Computed values

Task: estimate the PBEsol+DMFT result for Co1 Ti1 in Pm$\bar{3}$m, No. 221 (-3.6% [111] uniaxial strain).
Answer: electronic heat capacity coefficient 9.212 mJ/(mol K²)

Q: What does PBEsol+DMFT give for B27 titanium monosilicide (TiSi) (shear strain of +3.38% between the [100] and [010] directions)?
A: The electronic heat capacity coefficient is 1.362 mJ/(mol K²).

Task: estimate the PBEsol+DMFT result for B4 Fe2 Ni4 Pd1 Pt1 in Amm2, No. 38.
Answer: electronic heat capacity coefficient 39.82 mJ/(mol K²)

Q: What does PBEsol+DMFT give for Al1 Ru1 Ta2 in Immm, No. 71?
A: The electronic heat capacity coefficient is 6.912 mJ/(mol K²).

Task: estimate the PBEsol+DMFT result for FeSn$_2$ (iron distannide) in Fmmm, No. 69.
Answer: electronic heat capacity coefficient 43.68 mJ/(mol K²)

Task: estimate the PBEsol+DMFT result for V4GaC2P in P-6m2.
Answer: electronic heat capacity coefficient 10.288 mJ/(mol K²)

Q: What does PBEsol+DMFT give for C4 Si2 Ti1 W1 in P3m1, No. 156 (P3m1-type order, 30% pairs of dissimilar atoms)?
A: The electronic heat capacity coefficient is 4.648 mJ/(mol K²).

Q: What does PBEsol+DMFT give for Mg1 Rh1 Sb1 in F$\bar{4}$3m, No. 216?
A: The electronic heat capacity coefficient is 4.233 mJ/(mol K²).